Calculated properties

Crystal; Space group; Theory; Result
L12 FePd3; Pm-3m; MACE-MPA-0 (machine-learned potential); "cell volume V 59.22 Å³; number of formula units Z 1"
indium monosulfide; No. 58; r2SCAN meta-GGA; "cell volume V (Z = 4) 198.7 Å³; volume per atom 24.84 Å³"
GeCSi4; No. 2; GGA-PBEsol; "cell volume V 200.2 Å³; number of atoms in the cell 12; volume per atom 16.68 Å³"
Hg4MgSeTe4; No. 160; r2SCAN+D3(BJ); "cell volume V (hexagonal axes) 999.9 Å³; number of formula units Z 3"